DFT results

r2SCAN shifted to the HSE06 gap gives V2EuBa2O8 in R-3m, #166 a calculated blueshift of the absorption onset from the bandgap of 0.00 eV, a direct optical absorption onset E_onset at 10 μm⁻¹ of 2.07 eV, a direct-transition absorption coefficient α(589 nm) of 12 per μm and an ideal solar cell efficiency for a 0.5 μm thick absorber with direct absorption only of 18.3 %.
r2SCAN+rVV10 shifted to the HSE06 gap gives HgBa2AsP in Cmc21, #36 a calculated blueshift of the absorption onset from the bandgap of 0.24 eV, a direct optical absorption onset E_onset at 10 μm⁻¹ of 1.86 eV, a direct-transition absorption coefficient α(589 nm) of 15 per μm and an ideal solar cell efficiency for a 0.5 μm thick absorber with direct absorption only of 20.7 %.
r2SCAN+U shifted to the HSE06 gap gives iron(II) molybdate in P2/c, #13 a calculated blueshift of the absorption onset from the bandgap of 0.24 eV, a direct optical absorption onset E_onset at 10 μm⁻¹ of 2.98 eV, a direct-transition absorption coefficient α(589 nm) of 7.1 per μm and an ideal solar cell efficiency for a 0.5 μm thick absorber with direct absorption only of 24.2 %.
r2SCAN+rVV10 shifted to the HSE06 gap gives SnThNa2Te4 in P2/m, #10 a calculated blueshift of the absorption onset from the bandgap of 0.82 eV, a direct optical absorption onset E_onset at 10 μm⁻¹ of 2.28 eV, a direct-transition absorption coefficient α(589 nm) of 0.57 per μm and an ideal solar cell efficiency for a 0.5 μm thick absorber with direct absorption only of 12.9 %.
r2SCAN+rVV10 shifted to the HSE06 gap gives AgC12N2H8Cl in C2 a calculated blueshift of the absorption onset from the bandgap of 0.11 eV, a direct optical absorption onset E_onset at 10 μm⁻¹ of 4.17 eV, a direct-transition absorption coefficient α(589 nm) of 0.00 per μm and an ideal solar cell efficiency for a 0.5 μm thick absorber with direct absorption only of 7.5 %.
r2SCAN+rVV10 shifted to the HSE06 gap predicts that Pb2Rb2Se2S in C2/m, #12 has a calculated blueshift of the absorption onset from the bandgap of 0.48 eV, a direct optical absorption onset E_onset at 10 μm⁻¹ of 2.35 eV, a direct-transition absorption coefficient α(589 nm) of 3.6 per μm and an ideal solar cell efficiency for a 0.5 μm thick absorber with direct absorption only of 17.7 %.
r2SCAN+rVV10 shifted to the HSE06 gap gives Tl2SeS2 in Cmc21, #36 a calculated blueshift of the absorption onset from the bandgap of 0.27 eV, a direct optical absorption onset E_onset at 10 μm⁻¹ of 2.24 eV, a direct-transition absorption coefficient α(589 nm) of 6.9 per μm and an ideal solar cell efficiency for a 0.5 μm thick absorber with direct absorption only of 25.0 %.
r2SCAN shifted to the HSE06 gap+SOC predicts that YbCs2Cl4 in I4/mmm, #139 has a calculated blueshift of the absorption onset from the bandgap of 0.28 eV, a direct optical absorption onset E_onset at 10 μm⁻¹ of 3.50 eV, a direct-transition absorption coefficient α(589 nm) of 0.00 per μm and an ideal solar cell efficiency for a 0.5 μm thick absorber with direct absorption only of 10.6 %.
r2SCAN shifted to the HSE06 gap predicts that CsLiOsH6 in Cm has a calculated blueshift of the absorption onset from the bandgap of 0.76 eV, a direct optical absorption onset E_onset at 10 μm⁻¹ of 3.00 eV, a direct-transition absorption coefficient α(589 nm) of 0.00 per μm and an ideal solar cell efficiency for a 0.5 μm thick absorber with direct absorption only of 3.2 %.
r2SCAN+rVV10 shifted to the HSE06 gap predicts that Y2GeBr2 in P-3m1, #164 has a calculated blueshift of the absorption onset from the bandgap of 0.48 eV, a direct optical absorption onset E_onset at 10 μm⁻¹ of 1.04 eV, a direct-transition absorption coefficient α(589 nm) of 33 per μm and an ideal solar cell efficiency for a 0.5 μm thick absorber with direct absorption only of 10.3 %.
r2SCAN+rVV10 shifted to the HSE06 gap gives SrZnAsCl in R-3m a calculated blueshift of the absorption onset from the bandgap of 0.77 eV, a direct optical absorption onset E_onset at 10 μm⁻¹ of 2.55 eV, a direct-transition absorption coefficient α(589 nm) of 0.47 per μm and an ideal solar cell efficiency for a 0.5 μm thick absorber with direct absorption only of 12.8 %.
r2SCAN shifted to the HSE06 gap predicts that SrBa2Li4P4 in Immm, #71 has a calculated blueshift of the absorption onset from the bandgap of 0.69 eV, a direct optical absorption onset E_onset at 10 μm⁻¹ of 2.93 eV, a direct-transition absorption coefficient α(589 nm) of 5.1 per μm and an ideal solar cell efficiency for a 0.5 μm thick absorber with direct absorption only of 17.9 %.
r2SCAN+rVV10 shifted to the HSE06 gap predicts that Pb2BaRb2S4 in C2/m, #12 has a calculated blueshift of the absorption onset from the bandgap of 0.16 eV, a direct optical absorption onset E_onset at 10 μm⁻¹ of 3.02 eV, a direct-transition absorption coefficient α(589 nm) of 1.3 per μm and an ideal solar cell efficiency for a 0.5 μm thick absorber with direct absorption only of 20.4 %.
r2SCAN shifted to the HSE06 gap gives NpCeK2N4 in P2/m, #10 a calculated blueshift of the absorption onset from the bandgap of 0.25 eV, a direct optical absorption onset E_onset at 10 μm⁻¹ of 3.08 eV, a direct-transition absorption coefficient α(589 nm) of 0.00 per μm and an ideal solar cell efficiency for a 0.5 μm thick absorber with direct absorption only of 11.0 %.
r2SCAN shifted to the HSE06 gap gives YScOSe2 in P4/nmm a calculated blueshift of the absorption onset from the bandgap of 1.10 eV, a direct optical absorption onset E_onset at 10 μm⁻¹ of 2.71 eV, a direct-transition absorption coefficient α(589 nm) of 1.0 per μm and an ideal solar cell efficiency for a 0.5 μm thick absorber with direct absorption only of 8.7 %.
r2SCAN shifted to the HSE06 gap predicts that VTiAlO6 in P42nm, #102 has a calculated blueshift of the absorption onset from the bandgap of 0.36 eV, a direct optical absorption onset E_onset at 10 μm⁻¹ of 3.06 eV, a direct-transition absorption coefficient α(589 nm) of 0.00 per μm and an ideal solar cell efficiency for a 0.5 μm thick absorber with direct absorption only of 8.9 %.